Calculated properties

Within v2-sregTM, Zr4Mn (space group I4/m) is found to have a DOS near EF (about ±0.2 eV) of 1.050 states/eV per atom. Within LDA, AlB2-type TiB2 (space group P6/mmm) is found to have a DOS near EF (about ±0.2 eV) of 0.136 states/eV per atom. Within HSE12s, SrCu4Sb2 (space group R-3m) (cell parameters taken from SrCu4As2) is found to have a DOS near EF (about ±0.2 eV) of 0.169 states/eV per atom. Within LDA, BaSrAgZn (space group R3m) is found to have a DOS near EF (about ±0.2 eV) of 0.735 states/eV per atom.